- Mn4AuC2As (P-6m2), (11-20) surface, 7.4 Å film: MACE-MPA-0 (machine-learned potential) surface energy 1.49 J/m²
- LaInSn2 (P4/mmm, No. 123): r2SCAN average Bader charge of La 1.31 e, average Bader charge of In -0.22 e, average Bader charge of Sn -0.54 e
- ScBi2SbS6 (P1, No. 1), ε_[001] = -1.2%, uniaxial: DD-RSH-CAM theoretical electronic band gap 2.39 eV
- FrSnS3 (P-1): r2SCAN+rVV10 average Bader charge of Fr 0.84 e, average Bader charge of Sn 1.63 e, average Bader charge of S -0.82 e